Simulation summary

Within r²SCAN, RbTlMoO$_{4}$ [#11] is found to have a conduction-band density-of-states effective mass of 2.6 m_0, a N$_{c}$ at room temperature of 1e+20 per cm³, an energy separation between the two lowest conduction bands of 0.11 eV, an effective hole mass of 1.4 m_0, a valence-band density-of-states effective mass of 2.1 m_0 and an effective density of states for holes at room temperature of 7.7e+19 per cm³.
CdCo4O8 [C2/m] was studied in r2SCAN+U, where its conduction-band density-of-states effective mass equals 8.2 m_0, its N$_{c}$ at room temperature equals 5.9e+20 per cm³, its energy offset of the next same-spin conduction band equals 0.34 eV, its effective hole mass equals 2.8 m_0, its valence-band density-of-states effective mass equals 2.9 m_0 and its effective density of states for holes at room temperature equals 1.3e+20 per cm³.
Zn$_{3}$GeTe$_{2}$F$_{6}$ [#5] was studied in r²SCAN, where its conduction-band density-of-states effective mass equals 0.23 m_0, its N$_{c}$ at room temperature equals 2.7e+18 per cm³, its energy separation between the two lowest conduction bands equals 0.95 eV, its effective hole mass equals 0.57 m_0, its valence-band density-of-states effective mass equals 2.1 m_0 and its effective density of states for holes at room temperature equals 7.7e+19 per cm³.
Within r2SCAN+U, Cs$_{2}$Mn(SO$_{4}$)F$_{3}$ [#14] is found to have a conduction-band density-of-states effective mass of 18 m_0, a N$_{c}$ at room temperature of 2e+21 per cm³, an energy offset of the next same-spin conduction band of 0.00 eV, an effective hole mass of 8.9 m_0, a valence-band density-of-states effective mass of 7.7 m_0 and an effective density of states for holes at room temperature of 5.3e+20 per cm³.
ordered ZrI$_{0.5}$Cl$_{2.5}$ [#38] was studied in r2SCAN+rVV10, where its conduction-band density-of-states effective mass equals 4.2 m_0, its N$_{c}$ at room temperature equals 2.2e+20 per cm³, its energy separation between the two lowest conduction bands equals 0.16 eV, its effective hole mass equals 0.26 m_0, its valence-band density-of-states effective mass equals 3.9 m_0 and its effective density of states for holes at room temperature equals 2e+20 per cm³.
Within r2SCAN+rVV10, CsRbGeSe$_{3}$ [#12] is found to have a conduction-band density-of-states effective mass of 1.2 m_0, a N$_{c}$ at room temperature of 3.4e+19 per cm³, an energy separation between the two lowest conduction bands of 0.64 eV, an effective hole mass of 2.3 m_0, a valence-band density-of-states effective mass of 2.5 m_0 and an effective density of states for holes at room temperature of 9.9e+19 per cm³.
C$_{19}$H$_{12}$BrN$_{3}$O$_{2}$ [#2] was studied in r2SCAN+rVV10, where its conduction-band density-of-states effective mass equals 13 m_0, its N$_{c}$ at room temperature equals 1.2e+21 per cm³, its energy separation between the two lowest conduction bands equals 0.06 eV, its effective hole mass equals 4.5 m_0, its valence-band density-of-states effective mass equals 6.2 m_0 and its effective density of states for holes at room temperature equals 3.9e+20 per cm³.
Ca$_{6}$N$_{3}$Br$_{2}$F [#164] was studied in r²SCAN, where its conduction-band density-of-states effective mass equals 0.65 m_0, its N$_{c}$ at room temperature equals 1.3e+19 per cm³, its energy separation between the two lowest conduction bands equals 0.97 eV, its effective hole mass equals 6.2 m_0, its valence-band density-of-states effective mass equals 24 m_0 and its effective density of states for holes at room temperature equals 2.9e+21 per cm³.
P$_{3}$BrCl$_{14}$ [#87] was studied in r2SCAN+rVV10, where its conduction-band density-of-states effective mass equals 1.3 m_0, its N$_{c}$ at room temperature equals 3.8e+19 per cm³, its energy separation between the two lowest conduction bands equals 0.38 eV, its effective hole mass equals 13 m_0, its valence-band density-of-states effective mass equals 21 m_0 and its effective density of states for holes at room temperature equals 2.4e+21 per cm³.
C6H6CuN5 [Pmmn] was studied in r2SCAN+rVV10, where its conduction-band density-of-states effective mass equals 3.4 m_0, its N$_{c}$ at room temperature equals 1.6e+20 per cm³, its energy separation between the two lowest conduction bands equals 0.10 eV, its effective hole mass equals 4.1 m_0, its valence-band density-of-states effective mass equals 6.8 m_0 and its effective density of states for holes at room temperature equals 4.4e+20 per cm³.
Within r2SCAN+U, CoMoO3(SeO3)·H2O [P-1] is found to have a conduction-band density-of-states effective mass of 12 m_0, a N$_{c}$ at room temperature of 9.9e+20 per cm³, an energy offset of the next same-spin conduction band of 0.01 eV, an effective hole mass of 15 m_0, a valence-band density-of-states effective mass of 8.8 m_0 and an effective density of states for holes at room temperature of 6.6e+20 per cm³.
PtSnSe [Pca21] was studied in r²SCAN, where its conduction-band density-of-states effective mass equals 0.44 m_0, its N$_{c}$ at room temperature equals 7.4e+18 per cm³, its energy separation between the two lowest conduction bands equals 0.26 eV, its effective hole mass equals 0.38 m_0, its valence-band density-of-states effective mass equals 1.2 m_0 and its effective density of states for holes at room temperature equals 3.2e+19 per cm³.
PdPuO$_{4}$ [#14] was studied in r²SCAN, where its conduction-band density-of-states effective mass equals 7.2 m_0, its N$_{c}$ at room temperature equals 4.9e+20 per cm³, its energy offset of the next same-spin conduction band equals 0.00 eV, its effective hole mass equals 1.7 m_0, its valence-band density-of-states effective mass equals 2.6 m_0 and its effective density of states for holes at room temperature equals 1e+20 per cm³.
Within r2SCAN+rVV10, Tl$_{5}$BiS$_{4}$ [#12] is found to have a conduction-band density-of-states effective mass of 0.91 m_0, a N$_{c}$ at room temperature of 2.2e+19 per cm³, an energy separation between the two lowest conduction bands of 0.93 eV, an effective hole mass of 0.48 m_0, a valence-band density-of-states effective mass of 0.98 m_0 and an effective density of states for holes at room temperature of 2.4e+19 per cm³.
Rb2MoO2S2 [C2/c] was studied in r2SCAN+rVV10, where its conduction-band density-of-states effective mass equals 4.0 m_0, its N$_{c}$ at room temperature equals 2e+20 per cm³, its energy separation between the two lowest conduction bands equals 0.35 eV, its effective hole mass equals 1.9 m_0, its valence-band density-of-states effective mass equals 4.2 m_0 and its effective density of states for holes at room temperature equals 2.1e+20 per cm³.
PrNa$_3$Cl$_6$ [R3] was studied in r2SCAN+rVV10, where its conduction-band density-of-states effective mass equals 11 m_0, its N$_{c}$ at room temperature equals 8.7e+20 per cm³, its energy separation between the two lowest conduction bands equals 0.02 eV, its effective hole mass equals 9.1 m_0, its valence-band density-of-states effective mass equals 11 m_0 and its effective density of states for holes at room temperature equals 8.6e+20 per cm³.
Within r2SCAN+rVV10, Rb$_{3}$HoSb$_{2}$Te$_{6}$ [#12] is found to have a conduction-band density-of-states effective mass of 0.77 m_0, a N$_{c}$ at room temperature of 1.7e+19 per cm³, an energy separation between the two lowest conduction bands of 0.36 eV, an effective hole mass of 0.64 m_0, a valence-band density-of-states effective mass of 3.9 m_0 and an effective density of states for holes at room temperature of 1.9e+20 per cm³.
C3H2Cl3N3 [P21/c] was studied in r2SCAN+rVV10, where its conduction-band density-of-states effective mass equals 6.5 m_0, its N$_{c}$ at room temperature equals 4.1e+20 per cm³, its energy separation between the two lowest conduction bands equals 0.00 eV, its effective hole mass equals 10 m_0, its valence-band density-of-states effective mass equals 11 m_0 and its effective density of states for holes at room temperature equals 9e+20 per cm³.
Within r2SCAN+U, Mg$_{14}$CoAlO$_{16}$ [#123] is found to have a conduction-band density-of-states effective mass of 0.36 m_0, a N$_{c}$ at room temperature of 5.5e+18 per cm³, an energy offset of the next same-spin conduction band of 2.60 eV, an effective hole mass of 7.3 m_0, a valence-band density-of-states effective mass of 14 m_0 and an effective density of states for holes at room temperature of 1.4e+21 per cm³.
Within r²SCAN, La$_{2}$Ag$_{2}$O$_{2}$TeS [#99] is found to have a conduction-band density-of-states effective mass of 0.36 m_0, a N$_{c}$ at room temperature of 5.5e+18 per cm³, an energy separation between the two lowest conduction bands of 0.86 eV, an effective hole mass of 0.60 m_0, a valence-band density-of-states effective mass of 2.0 m_0 and an effective density of states for holes at room temperature of 7.3e+19 per cm³.
Within r²SCAN, orthorhombic bismuth titanate [#41] is found to have a conduction-band density-of-states effective mass of 2.7 m_0, a N$_{c}$ at room temperature of 1.1e+20 per cm³, an energy separation between the two lowest conduction bands of 0.00 eV, an effective hole mass of 5.2 m_0, a valence-band density-of-states effective mass of 11 m_0 and an effective density of states for holes at room temperature of 9.5e+20 per cm³.
Within r2SCAN+U, YBiNi$_{2}$O$_{6}$ [#146] is found to have a conduction-band density-of-states effective mass of 0.48 m_0, a N$_{c}$ at room temperature of 8.3e+18 per cm³, an energy offset of the next same-spin conduction band of 2.75 eV, an exchange splitting between the conduction band minima of the two spin channels of 0.01 eV, an effective hole mass of 5.9 m_0 and a valence-band density-of-states effective mass of 10 m_0.
LiTaO2 [P63/mmc] was studied in r²SCAN, where its conduction-band density-of-states effective mass equals 6.2 m_0, its N$_{c}$ at room temperature equals 3.8e+20 per cm³, its energy separation between the two lowest conduction bands equals 0.00 eV, its effective hole mass equals 0.71 m_0, its valence-band density-of-states effective mass equals 0.76 m_0 and its effective density of states for holes at room temperature equals 1.7e+19 per cm³.
V$_{3}$(PO$_{4}$)$_{2}$ (vanadium(II) phosphate) [#2] was studied in r2SCAN+U, where its conduction-band density-of-states effective mass equals 3.1 m_0, its N$_{c}$ at room temperature equals 1.3e+20 per cm³, its energy offset of the next same-spin conduction band equals 0.02 eV, its valence-band density-of-states effective mass equals 24 m_0, its effective density of states for holes at room temperature equals 3e+21 per cm³ and its valence-band separation E$_{v1}$ − E$_{v2}$ within the VBM spin channel equals 0.00 eV.
Within r2SCAN+U+rVV10, Ca$_{3}$VCl$_{8}$ [#166] is found to have a conduction-band density-of-states effective mass of 2.3 m_0, a N$_{c}$ at room temperature of 8.8e+19 per cm³, an energy offset of the next same-spin conduction band of 0.11 eV, an effective hole mass of 28 m_0, a valence-band density-of-states effective mass of 11 m_0 and an effective density of states for holes at room temperature of 9.3e+20 per cm³.
K$_{2}$NaV$_{5}$O$_{14}$·5H$_{2}$O [#2] was studied in r²SCAN, where its conduction-band density-of-states effective mass equals 21 m_0, its N$_{c}$ at room temperature equals 2.5e+21 per cm³, its energy separation between the two lowest conduction bands equals 0.03 eV, its valence-band density-of-states effective mass equals 18 m_0, its effective density of states for holes at room temperature equals 1.8e+21 per cm³ and its energy offset between the first and second valence bands equals 0.00 eV.
Rb$_{2}$BaPuF$_{8}$ [#119] was studied in r²SCAN, where its conduction-band density-of-states effective mass equals 29 m_0, its N$_{c}$ at room temperature equals 4e+21 per cm³, its energy offset of the next same-spin conduction band equals 0.01 eV, its exchange splitting between the conduction band minima of the two spin channels equals 0.99 eV, its effective hole mass equals 37 m_0 and its valence-band density-of-states effective mass equals 13 m_0.
SrZnOS (strontium zinc oxysulfide) [#186] was studied in r²SCAN, where its conduction-band density-of-states effective mass equals 0.29 m_0, its N$_{c}$ at room temperature equals 3.9e+18 per cm³, its energy separation between the two lowest conduction bands equals 0.36 eV, its effective hole mass equals 1.5 m_0, its valence-band density-of-states effective mass equals 2.4 m_0 and its effective density of states for holes at room temperature equals 9.1e+19 per cm³.
Within r2SCAN+U+rVV10, MnAuBr$_{6}$ [#12] is found to have a conduction-band density-of-states effective mass of 2.4 m_0, a N$_{c}$ at room temperature of 9.4e+19 per cm³, an energy offset of the next same-spin conduction band of 0.67 eV, an effective hole mass of 2.9 m_0, a valence-band density-of-states effective mass of 3.7 m_0 and an effective density of states for holes at room temperature of 1.8e+20 per cm³.
BaAl$_{2}$Ge$_{2}$O$_{8}$ feldspar was studied in r²SCAN, where its conduction-band density-of-states effective mass equals 0.45 m_0, its N$_{c}$ at room temperature equals 7.6e+18 per cm³, its energy separation between the two lowest conduction bands equals 1.50 eV, its effective hole mass equals 13 m_0, its valence-band density-of-states effective mass equals 19 m_0 and its effective density of states for holes at room temperature equals 2.1e+21 per cm³.
Within r²SCAN, KBaLaF$_{6}$ [#174] is found to have a conduction-band density-of-states effective mass of 25 m_0, a N$_{c}$ at room temperature of 3.2e+21 per cm³, an energy separation between the two lowest conduction bands of 0.07 eV, an effective hole mass of 10 m_0, a valence-band density-of-states effective mass of 18 m_0 and an effective density of states for holes at room temperature of 1.9e+21 per cm³.
Within r²SCAN, Li$_{3}$Tb$_{2}$HoSe$_{6}$ [#12] is found to have a conduction-band density-of-states effective mass of 1.1 m_0, a N$_{c}$ at room temperature of 3.1e+19 per cm³, an energy separation between the two lowest conduction bands of 0.56 eV, an effective hole mass of 0.76 m_0, a valence-band density-of-states effective mass of 2.1 m_0 and an effective density of states for holes at room temperature of 7.7e+19 per cm³.